DFT results

compound & space group & system & functional & remark & result \\
\hline
GaN–AlGaN (Al fraction 0.5625) heterointerface, pseudomorphic on Al$_{0.8125}$Ga$_{0.1875}$N(0001) & - & - & HSE06 + spin-orbit coupling & this method failed a lab check: barrier for holes & barrier height for holes going from GaN to Al$_{0.5625}$Ga$_{0.4375}$N 0.519 eV \\
SnMg$_3$SrN$_4$ & Cm & biaxially strained by +2.25% in the (001) plane, cell otherwise fixed & PBEsol & - & calculated E$_g$^dir 0.887 eV \\
Ba$_5$P$_5$I$_3$ & C2/m & - & r2SCAN+rVV10 & without LO-TO splitting & highest phonon wavenumber at q = 0 (without LO–TO splitting) 491 cm⁻¹ \\
Si$_{0.55}$C$_{0.35}$H$_{0.1}$ glass (ρ = 2.130 g/cm³) & - & - & r2SCAN+rVV10 & a learned potential made the glass & harmonic c$_V$ at 500 K 1.01 kJ/(kg K); harmonic c$_V$ at 600 K 1.07 kJ/(kg K) \\
Mg$_2$Na$_2$KH$_7$ & I4/mmm & - & r2SCAN+rVV10 & - & E$_{hull}$ 14 meV per atom; atomization energy per atom 2.26 eV per atom; ρ 1.57 g/cc \\
PdTa$_2$Hf$_2$ & I4/mmm & - & r2SCAN & - & volume per atom 18.6 A^3/atom \\
ScTl$_3$Sb$_2$S$_6$ & C2/m & - & r2SCAN+rVV10 & - & calculated VBM–CBM gap 0.91 eV \\
Sr2OTe & P4/nmm & - & HSE06 & - & calculated E$_g$^dir 2.840 eV; median of the optical transition energies 6.486 eV \\
HfZr2Bi3 & Cmcm & - & r2SCAN & - & shear modulus 54 GPa; Young's modulus 135 GPa \\
Bi$_2$AlTi$_6$ & P$\bar{6}$2m & - & r2SCAN & - & R(450 nm) 50 %; R(550 nm) 46 %; R(633 nm) 49 %; R(650 nm) 50 % \\
sarcopside-type Co3(PO4)2 & P21/c & at 600 K & r2SCAN+U & - & 50% thermal conductivity accumulation frequency 68 cm⁻¹; 90% thermal conductivity accumulation frequency 195 cm⁻¹ \\
Zn$_3$AuNi$_2$ & P4/mmm & - & r2SCAN & without LO-TO splitting & highest phonon wavenumber at q = 0 (without LO–TO splitting) 249 cm⁻¹ \\